DFT results

When LiSrBi (space group #62) is calculated with r²SCAN+rVV10, the energy of formation is -1.01 eV/atom.
When HgZn2S3 (space group #43) is calculated with r²SCAN, the energy above hull is 21 meV/atom, the cohesive energy is 2.76 eV/atom, the density is 5.51 g/cm³ and the formation energy with spin-orbit coupling is -0.720 eV/atom.
In the lab, HfGe2 (Cmcm) shows a superconducting temperature of 2.2 K. When HfGe2 (space group #63) is calculated with PBEsol with spin–orbit coupling, the electron phonon coupling lambda is 0.35, the three lowest branches share of lambda is 20 %, the superconducting temperature is 0.00 K, the superconducting temperature anisotropic is 0.11 K, the Sommerfeld coefficient with phonon enhancement is 2.9 mJ/(K² mol of formula units) and the states of both spins at Fermi level is 0.30 per eV per atom.
When MnNi4Ga3 (space group #166) is calculated with r²SCAN, the electrons per atom (filled shells, Mn 3d) is 5.6, the band centre from the Fermi level (filled shells, Mn 3d) is -3.10 eV, the electrons per atom (filled shells, Ni 3d) is 8.9, the band centre from the Fermi level (filled shells, Ni 3d) is -2.22 eV, the electrons per atom (filled shells, Ga 4s) is 1.2 and the band centre from the Fermi level (filled shells, Ga 4s) is -7.74 eV.